Computed values

crystal  space group  functional  result
Y<sub>2</sub>ScAgC  P4/mmm, no. 123  r2SCAN  zz component of the Ag electric-field-gradient tensor in its principal axis system 8.14 ×10²¹ V/m²; asymmetry parameter of the electric field gradient at Ag 0.00; zz component of the C electric-field-gradient tensor in its principal axis system -0.85 ×10²¹ V/m²; asymmetry parameter of the electric field gradient at C 0.00
Na<sub>2</sub>Cd<sub>2</sub>PoO<sub>6</sub>  C2/m, no. 12  r2SCAN  zz component of the Po electric-field-gradient tensor in its principal axis system 7.24 ×10²¹ V/m²; asymmetry parameter of the electric field gradient at Po 0.10